DFT results

SrNi2TeO6 [R3] was studied in r²SCAN+U, where its magnitude of the Ni spin magnetic moment with spin-orbit coupling equals 1.70 Bohr magnetons.

Within r²SCAN+U+rVV10, MnMoO₆Te [P2₁2₁2, orthorhombic] is found to have a magnitude of the Mn spin magnetic moment with spin-orbit coupling of 4.20 Bohr magnetons.

VPt12Al3 [P4/mmm] was studied in r2SCAN, where its magnitude of the V spin magnetic moment with spin-orbit coupling equals 1.28 Bohr magnetons.

Within r2SCAN, Fe2Pd5Pt4 [P2/m] is found to have a magnitude of the Fe spin magnetic moment with spin-orbit coupling of 3.35 Bohr magnetons, a magnitude of the Pd spin magnetic moment with spin-orbit coupling of 0.22 Bohr magnetons, a magnitude of the Pt spin magnetic moment with spin-orbit coupling of 0.37 Bohr magnetons and a net spin magnetisation including spin-orbit coupling of 9.10 μB per formula unit.

F₆ReTl [R3̄m, rhombohedral] was studied in r2SCAN, where its magnitude of the Re spin magnetic moment with spin-orbit coupling equals 0.91 Bohr magnetons and its net spin magnetisation including spin-orbit coupling equals 1.94 μB per formula unit.

Eu₂S₂SiTe₂ [P2₁/m, monoclinic] was studied in r²SCAN+rVV10, where its magnitude of the Eu spin magnetic moment with spin-orbit coupling equals 6.82 Bohr magnetons and its net spin magnetisation including spin-orbit coupling equals 13.91 μB per formula unit.

Within r2SCAN, Fe₁₄GeIr [Cmmm, orthorhombic] is found to have a magnitude of the Ir spin magnetic moment with spin-orbit coupling of 0.79 Bohr magnetons and a net spin magnetisation including spin-orbit coupling of 38.51 μB per formula unit.

ordered Hf₁.₅Ti₀.₅Zn [P4/mmm, tetragonal] was studied in r2SCAN, where its magnitude of the Ti spin magnetic moment with spin-orbit coupling equals 1.19 Bohr magnetons.

Ac₂MgMnS₅ [Cmc2₁, orthorhombic] was studied in r2SCAN, where its magnitude of the Mn spin magnetic moment with spin-orbit coupling equals 4.08 Bohr magnetons.

Within r2SCAN, MnFePt2 [P4/mmm] is found to have a magnitude of the Mn spin magnetic moment with spin-orbit coupling of 3.97 Bohr magnetons, a magnitude of the Fe spin magnetic moment with spin-orbit coupling of 3.33 Bohr magnetons, a magnitude of the Pt spin magnetic moment with spin-orbit coupling of 0.23 Bohr magnetons and a net spin magnetisation including spin-orbit coupling of 3.67 μB per formula unit.

Within r2SCAN, Rb4TlZn3F12 [Im-3m] is found to have a magnitude of the Tl spin magnetic moment with spin-orbit coupling of 0.18 Bohr magnetons.

GePuSe₄Tl₂ [P2/m, monoclinic] was studied in r²SCAN+rVV10, where its magnitude of the Pu spin magnetic moment with spin-orbit coupling equals 4.09 Bohr magnetons.

Within r2SCAN, PbCu3V2O8Cl2 [Ibam] is found to have a magnitude of the Cu spin magnetic moment with spin-orbit coupling of 0.66 Bohr magnetons.

Co₂Te₃V [P2₁/m, monoclinic] was studied in r²SCAN+rVV10, where its magnitude of the V spin magnetic moment with spin-orbit coupling equals 1.32 Bohr magnetons.

Within r²SCAN+rVV10, CrS₂Sb [Pc, monoclinic] is found to have a magnitude of the Cr spin magnetic moment with spin-orbit coupling of 2.61 Bohr magnetons.

Within r²SCAN+U+rVV10, Cl₆CoRbSb [P312, trigonal] is found to have a magnitude of the Co spin magnetic moment with spin-orbit coupling of 2.68 Bohr magnetons and a net spin magnetisation including spin-orbit coupling of 3.00 μB per formula unit.